DFT-r2SCAN run on tetragonal AuFeSc₂ (P4/mmm, #123) finished: magnetic moment per atom = 0.26 μB/atom